Computed values

According to LDA, orthorhombic SnHfGa$_{2}$Cu$_{2}$O$_{8}$ in Imm2 has a net magnetic moment of 0.34 μB per formula unit.

At the GGA-PBE level, triclinic Ga$_{2}$SrSiSe$_{6}$ in P1 shows a total magnetic moment of 0.00 μB per formula unit.

According to HSE, CsRbTc2Cl6 in Fm-3m has a total spin moment of 0.00 μB per formula unit.

At the LDA level, trigonal NiFe$_{2}$ in P-3m1 shows a net magnetic moment of 5.53 μB per formula unit.

According to GGA-PBE, monoclinic Ni$_{2}$Rh$_{3}$Ru in C2/m (remark: another spin order may be lower) has a magnetic moment of 0.80 μB per formula unit.

At the HSE level, tetragonal InPdNi$_{2}$ in P4/mmm (remark: doubtful: it relaxed to a cell whose proportions differ from the given one's by over 8%; another spin order may be lower) shows a magnetic moment of 1.57 μB per formula unit.

At the r²SCAN level, NiMoN2 in R3m shows a total spin moment per formula unit of 0.00 μB.

According to r²SCAN, orthorhombic Fe$_{2}$Ca$_{3}$B$_{4}$C$_{4}$P$_{2}$ in Ccce has a magnetic moment of 0.00 μB per formula unit.

At the rVV10+SOC level, NpSi2 in C2/c shows a total magnetic moment of 0.00 μB/formula unit.

According to r²SCAN, hexagonal BeNaAs in P6$_{3}$/mmc has a magnetic moment of 0.00 μB per formula unit.

At the r²SCAN level, Mn2SiO4 in Pnma shows a magnetic moment of 0.00 μB per formula unit.

According to optB88-vdW+SOC, monoclinic VZrS$_{3}$Se in Pm (remark: another spin order may be lower) has a magnetic moment of 1.02 μB per formula unit.

At the r2SCAN+D4 level, hexagonal phosphorus(V) oxide in R3c shows a magnetic moment of 0.00 μB/formula unit.

At the r²SCAN level, Rb2PdF6 in Fm-3m shows a magnetic moment of 0.00 μB/formula unit.

At the r²SCAN level, cubic Cr$_{5}$ZnSe$_{8}$ in F-43m shows a magnetic moment of 16.00 μB/formula unit.

According to r2SCAN+rVV10, HBO2 in R3 has a total magnetic moment per formula unit of 0.00 μB.

At the r²SCAN level, orthorhombic Hf$_{4}$C$_{3}$O in Cmmm shows a total spin moment of 0.00 μB per formula unit.

At the r²SCAN level, tetragonal Ga$_{8}$Ru$_{5}$CoFe$_{2}$ in I4/mmm (remark: doubtful; another spin order may be lower) shows a total spin moment of 4.38 μB per formula unit.

At the BEEF-vdW level, rhombohedral CuGeF$_{6}$ in R-3 (remark: another spin order may be lower) shows a magnetic moment per formula unit of 1.00 μB.

At the r²SCAN level, monoclinic VTiHf$_{2}$Se$_{8}$ in Pm (remark: another spin order may be lower) shows a magnetic moment of 0.99 μB/formula unit.

At the r²SCAN level, orthorhombic Ga$_{3}$ZnV$_{4}$ in Pmna shows a net moment of 0.46 μB/formula unit.

According to r²SCAN, rhombohedral IrAgLa$_{2}$O$_{6}$ in R-3 has a net moment of 0.00 μB/formula unit.

According to r²SCAN, orthorhombic Sc$_{3}$SiB$_{4}$ in Pmmm has a magnetic moment per formula unit of 0.00 μB.

At the r2SCAN+rVV10 level, MnFe in Pm-3m (remark: other calculations of this phase find no net moment) shows a magnetic moment of 3.4 μB per formula unit.

At the r2SCAN+rVV10 level, orthorhombic IrLaSe$_{2}$S in Pnma shows a net magnetic moment of 0.00 μB/formula unit.

At the GGA-PBEsol level, orthorhombic Ni$_{4}$PdMn$_{3}$ in Pmm2 (remark: not the ground state; doubtful) shows a total magnetic moment of 3.54 μB per formula unit.

At the r2SCAN+rVV10 level, CdBr2 in Pa-3 shows a magnetic moment per formula unit of 0.00 μB.

According to GGA-PBEsol, Co4Pd5PtNi2 in P1 (remark: another spin order may be lower) has a magnetic moment of 10.67 μB/formula unit.

According to r²SCAN, tetragonal Mn$_{7}$Ti$_{10}$C$_{2}$ in I4/mmm (remark: the magnetic order is undecided) has a net magnetisation per formula unit of 0.00 μ_B.

At the r²SCAN level, rhombohedral Ti$_{4}$ON$_{3}$ in R-3m shows a net magnetic moment of 0.00 μB/formula unit.

According to WC, Cs2CoClF5 in I4mm (remark: another spin order may be lower) has a magnetic moment per formula unit of 1.00 μB.

According to r²SCAN, orthorhombic Ta$_{2}$HfC$_{2}$ in Immm has a magnetic moment per formula unit of 0.00 μB.